Calculated properties

Within PET-MAD-S 1.6 (machine-learned potential), monoclinic ordered Sr0.5Ca0.5P2 in C2 is found to have a volume of the unit cell of 269.3 Å³ and a number of atoms in the cell of 12.
HfTiGe in P-62m was studied in r2SCAN, where its volume of the unit cell (9 atoms) equals 158.6 Å³ and its volume per atom equals 17.62 Å³.
Y2Cl3 in C2/m was studied in PBE, where its volume of the unit cell (20 atoms) equals 550.9 Å³.
Within MACE-MPA-0 (machine-learned potential), MgAl2P2 in P63/mmc is found to have a volume of the unit cell of 198.3 Å³, a number of formula units Z of 2 and a volume per atom of 19.83 Å³.